First-principles data

## Na₃MgF₆ in R3̄, No. 148
r²SCAN results
theoretical band gap in the semiconducting spin channel: 8.06 eV

## amorphous (Al₂O₃)₀.₅₀₉(B₂O₃)₀.₃₄₃(ZrO₂)₀.₁₄₈
r2SCAN+rVV10 results
remark: a learned potential made the glass
material density: 2.988 g/cm^3
Young's modulus: 116.494 GPa
⟨CN_cation⟩: 4.238
bond length (mean): 1.737 Å
formation energy per atom: -2.987 eV/atom

## Li₃At₂Cl in Imm2, No. 44
r2SCAN shifted to the HSE06 gap+SOC results
threshold energy for direct absorption of 1 per micrometer: 3.50 eV
theoretical onset–gap separation (E_onset − E_gap): 0.10 eV
threshold energy for direct absorption of 10 per micrometer: 4.63 eV
direct optical absorption coefficient α at λ = 589 nm: 0.00 per μm
theoretical maximum power conversion efficiency of a 0.5 μm thick solar cell from direct absorption: 1.3 %

## Pd₂VTe₆ in Pnnm, No. 58
r2SCAN+rVV10 results
magnetic moment per atom: 0.0 μB/atom

## ScCu₄In in F4̄3m, No. 216
r²SCAN results
D_calc: 7.938 g/cm^3
mean nearest-neighbor separation: 2.624 Å
length of lattice vector a: 7.023 Å
average nearest-neighbor distance at the 16-coordinate Sc site: 2.944 Å

## Sc₂Mg₂Ag₂AuIn in P4̄m2, No. 115
r²SCAN results
mean Sc Bader volume: 11.9 Å^3
mean Mg Bader volume: 6.3 Å^3
mean Ag Bader volume: 27.3 Å^3
mean Au Bader volume: 32.2 Å^3
mean In Bader volume: 32.2 Å^3

## Rb₂MnS₃ in Cmce, No. 64
r2SCAN+rVV10 results
mean Mn spin magnetic moment including the spin polarization it induces: 3 μB

## Cu₂CdSnTe₄ in I4̄2m, No. 121, Cr_Sn, at the chemical potential limit most favorable to the defect
r2SCAN+rVV10 with HSE06 band edges results
defect formation energy with E_F halfway between the VBM and CBM: 1.00 eV

## Ba3HfF10 in Cmcm, F vacancy, site 8f at 0 0.4 0.04
HSE06 results
ε(0/1+) − E_v: 7.68 eV
donor ionization energy (0/1+): 1.27 eV
acceptor ionization energy (1-/0): 8.51 eV
E_c − ε(1-/0): 0.45 eV

## SrAu₂GaGe in P4/nmm, No. 129
r²SCAN results
maximum ρλ over the transport axes: 18.5 ×10⁻¹⁶ Ω m²

## LiLaTl₂ in Fm3̄m, No. 225
r²SCAN results
Fermi-level DOS including spin-orbit effects: 0.24 per eV per atom

## Rb₃Li₂I₅ in Immm, No. 71
MACE-MPA-0 (machine-learned potential) results
lowest q = 0 optical phonon frequency ν_opt (minus sign if imaginary): -102.5 cm⁻¹

## CuZnP₂O₇ in P1̄, No. 2
r²SCAN results
theoretical E_g (direct): 1.76 eV

## amorphous Al74Hf26 oxide
r2SCAN with HSE06's shift results
remark: a learned potential made the glass
theoretical Tauc gap: 5.864 eV
refractive index n at λ = 633 nm: 1.802

## Ni₂FeTaO₆ in R3, No. 146
HSE06 results
theoretical E_g (direct): 3.61 eV
theoretical band gap including spin-orbit coupling: 3.58 eV

## FrCeAgS₃ in Cmcm, No. 63
r2SCAN+rVV10 results
electric field gradient V_zz at Fr: 17.7 ×10²¹ V/m²
quadrupole asymmetry parameter for francium: 0.20
electric field gradient V_zz at Ag: -3.52 ×10²¹ V/m²
quadrupole asymmetry parameter for silver: 0.65
electric field gradient V_zz at Ce: 7.84 ×10²¹ V/m²
quadrupole asymmetry parameter for cerium: 0.83